DFT results

Calculations on Ti2Ni2Al [P4/mbm] with EAM (force field) yield a cell volume (Z = 2) of 154.9 Å³ and a volume per atom of 15.49 Å³.

With PBEsol, we obtain for cesium palladium sulfide (Cs2PdS2) [Cmc21, no. 36] a conventional cell volume of 577.9 Å³, a number of formula units Z of 4 and a volume per atom of 28.89 Å³.

Calculations on tungsten antimonide (W2Sb3) [C2/m, no. 12] with r²SCAN yield a volume of the conventional unit cell (20 atoms) of 429.0 Å³.

With MACE-MPA-0 (machine-learned potential), we obtain for hafnium ruthenium palladium phosphide (Hf2RuPdP2) [Pmm2, no. 25] a unit-cell volume of 106.4 Å³ and a number of atoms in the cell of 6.

Calculations on MgCN2 [R-3m] with r²SCAN yield a conventional cell volume (hexagonal axes, Z = 3) of 129.7 Å³.

With r²SCAN, we obtain for spinel Mg2GeO4 a unit cell volume (Z = 8) of 559.9 Å³.

With r²SCAN, we obtain for barium gold antimonide (Ba2AuSb) [P4/mmm, no. 123] a unit cell volume (Z = 1) of 141.7 Å³ and a volume per atom of 35.44 Å³.

Calculations on VOCl [Pmmn, no. 59] with revPBE+D3 yield a conventional cell volume of 94.56 Å³ and a number of formula units Z of 2.

With r²SCAN, we obtain for magnesium indium silicide (MgInSi) [Cmcm, no. 63] a volume of the conventional unit cell of 255.4 Å³, a number of formula units Z of 4 and a volume per atom of 21.28 Å³.

Calculations on hafnium zirconium titanium nitride (HfZr2Ti2N5) [I4mm, no. 107] with SevenNet-l3i5 (machine-learned potential) yield a conventional cell volume of 224.4 Å³ and a number of atoms in the cell of 20.

With r²SCAN, we obtain for neodymium aluminum boride (Nd2Al2B9) [I4/mmm, no. 139] a volume of the conventional unit cell (52 atoms) of 624.5 Å³.

Calculations on Mg2Fe6Ni6As7 [P-6] with r²SCAN yield a unit-cell volume of 287.5 Å³ and a number of formula units Z of 1.

With r²SCAN+rVV10, we obtain for γ-NaAsSe2 a cell volume V of 817.0 Å³ and a number of formula units Z of 8.

With MACE-MPA-0 (machine-learned potential), we obtain for thallium selenide (TlSe) [P63/mmc, no. 194] a cell volume V (4 atoms) of 140.2 Å³.

Calculations on Mg4ZnSeTe4 [R3m, no. 160] with r²SCAN yield a cell volume V (hexagonal axes) of 932.8 Å³ and a number of atoms in the cell of 30.

Calculations on magnesium tin iron fluoride (MgSnFeF6) [C2, no. 5] with PBEsol yield a cell volume (18 atoms) of 252.8 Å³.

With MACE-MPA-0+D3(BJ) (machine-learned potential), we obtain for L12 Pd3Sn a volume of the unit cell (Z = 1) of 64.17 Å³.

With r²SCAN, we obtain for CeThRu4B4 [F222] a volume of the conventional unit cell of 591.2 Å³, a number of atoms in the cell of 40 and a volume per atom of 14.78 Å³.

Calculations on intermetallic Ta2CoRu5 [I4/mmm, no. 139] with r²SCAN yield a unit cell volume of 225.6 Å³ and a number of formula units Z of 2.

Calculations on LaHgGa [P63/mmc] with HISS yield a unit cell volume (6 atoms) of 152.9 Å³ and a volume per atom of 25.49 Å³.

Calculations on Sb4Se5S [P21/m, no. 11] with r²SCAN+rVV10 yield a cell volume V of 541.8 Å³, a number of atoms in the cell of 20 and a volume per atom of 27.09 Å³.

With SevenNet-0 (machine-learned potential), we obtain for ZnGeO3 [Pnma] a unit cell volume of 194.3 Å³ and a number of atoms in the cell of 20.

With MACE-MPA-0 (machine-learned potential), we obtain for Ca3MgSe4 [Imm2] a cell volume V (Z = 2) of 489.1 Å³ and a volume per atom of 30.57 Å³.

With r²SCAN, we obtain for Pt5Au [C2/m] a unit-cell volume of 187.6 Å³, a number of formula units Z of 2 and a volume per atom of 15.63 Å³.